{"compound": "ZrCu2Be3 intermetallic", "space_group": "R3m, No. 160", "method": "r²SCAN", "magnetic moment per formula unit [μB]": 0.00}